* HfSiO4 (I41/amd), Al on Si's site next to Si on Hf's site: HSE06 (remark: Al_Si–Si_Hf can rearrange into a lower defect) E_b (E_F = E_v + E_g/2, positive = bound) 0.69 eV, E_b (n-type limit, E_F = E_c, positive = bound) -0.27 eV, E_b (neutral defects, positive = bound) 1.04 eV
* α-Al₂O₃ (R3̄c), Si_Al-Zn_Al complex: HSE06 E_b (p-type limit, E_F = E_v, positive = bound) -0.16 eV, E_b (E_F = E_v + E_g/2, positive = bound) 0.62 eV, E_b (neutral defects, positive = bound) 7.26 eV
* low quartz (SiO₂), C_O-Mg_Si complex: HSE06 (remark: C_O–Mg_Si(+2) has rearranged away from the named sites; C_O–Mg_Si(+2) may not be converged; the host may rearrange around Mg_Si(+1); a lower state of Mg_Si(+1) may be missing) E_b (p-type limit, E_F = E_v, positive = bound) 7.52 eV
* HfZrO₄ (Pc), Al_Zr-Sc_Hf complex, ordered alloy structure: PBE0 (remark: Al_Zr–Sc_Hf(+2) can rearrange into a lower defect; the host may rearrange around Al_Zr–Sc_Hf(+2); Al_Zr–Sc_Hf can rearrange into a lower defect; the host may rearrange around Al_Zr(+1); the host may rearrange around Sc_Hf(+1)) E_b ((Al_Zr–Sc_Hf)²⁺ formed from Al_Zr⁺ + Sc_Hf⁺, positive = bound) 1.05 eV